Calculated properties

BaPbAu2As2 [P-3m1]; M06-SX; density of electronic states g(E) within roughly 0.2 eV on either side of the Fermi level: 0.089 states/eV per atom
MgTi3Zn6 [P2_1/m]; r2SCAN; V/N: 15.4 Å^3/atom
RbBeInF6 [P2_1/m]; r2SCAN; hole effective mass along the b axis: 7.6 m₀; hole eff. mass (8° from c): 16 m₀; hole mass 8° off the bc-plane normal: 47 m₀
Sr2CuAu3Sb4 [P-4m2], antimony-121 Mössbauer spectra; r2SCAN+rVV10; average isomer shift relative to InSb: -0.53 mm/s
Cd3ZnS4 [P-43m], S on Zn's site; DD-RSH-CAM; (3+/2+) defect level above the top of the valence band: 0.32 eV; (3+/2+) defect level below the bottom of the conduction band: 2.61 eV; (2+/1+) defect level above the top of the valence band: 0.50 eV; (2+/1+) defect level below the bottom of the conduction band: 2.42 eV; (1+/0) defect level above the top of the valence band: 1.26 eV; (1+/0) defect level below the bottom of the conduction band: 1.67 eV
Nb2BP [P63/mmc]; r2SCAN; σ_abs/V for a small spherical nanoparticle in water at λ = 400–700 nm: 11 μm²/μm³; σ_abs/V for a small spherical nanoparticle in water at λ = 700–1350 nm: 4.7 μm²/μm³
BaCu2As2 [P4/mmm]; r2SCAN; bulk resistivity at room temperature: 26.5 micro-ohm cm
Cs2RbGe2Br7 [C2/m]; r2SCAN+rVV10; ΔE_f: -1.34 eV atom⁻¹